Computed values

BeB2O4 in R-3
functional: r²SCAN
unit-cell volume (hexagonal axes, 126 atoms): 893.3 Å³
volume per atom: 7.090 Å³

KMo3Te3 in P6_3/m, hexagonal
functional: r2SCAN+rVV10
volume of the conventional unit cell: 370.4 Å³
number of formula units Z: 2